Simulation summary

## LaSnBi2 in P4/mmm
r2SCAN+rVV10 results
DOS at E_F with SOC: 0.58 per eV per atom